When bcc Cu is calculated with r2SCAN meta-GGA, the copper 3d density of states at the Fermi energy per eV per copper atom is 0.099. When Li5InS4 (P21/m, no. 11) is calculated with HSE06 hybrid DFT, the calculated direct band gap is 3.53 eV. We ran DFT (PBEsol) on L12 CrPt3 (Pm-3m, no. 221) (+0.75% biaxial strain in the (110) plane) and found that its min. optical phonon freq. at Γ (imag. as negative) is 120.1 cm^-1. When YGaTe3 (Ama2, no. 40) is calculated with r2SCAN + spin-orbit coupling (remark: The undoped crystal's own electrons and holes change the coefficient by 10 μV/K or more up to 10¹⁸ per cm³ at 600 K and up to 10¹⁹ at 900 K, and the second set's often at heavier doping and lower temperature too. Those values hang on the gap, and on giving electrons and holes the same relaxation time. r2SCAN usually makes a gap too narrow. HSE06 gives these bands a gap of 0.84 eV), the S (undoped, 300 K) is -110 μV/K, the S (undoped, 600 K) is -96 μV/K and the S (undoped, 900 K) is -95 μV/K.